Ra2FePaO6 (Fm-3m) / r2SCAN+U / n(O 2p) per atom summed over filled states 5.0 / barycentre of the filled part of the O 2p band referenced to the valence band edge Ev -1.98 eV